Calculations on Al1 Hf10 Nb1 Sb4 in I422, no. 97 with DFT-r2SCAN yield a lightness in the CIE L*a*b* color space of 76, a colour parameter a* of 1, a b* of 3 and a CIELAB chroma of 3.